Simulation summary

r2SCAN+U gives RbU3O9 (space group #65) an atomic volume of 18.0 Å³/atom.

DFT (r2SCAN) gives YMgAl4 (space group #71) an atomic volume of 19.9 Å³/atom.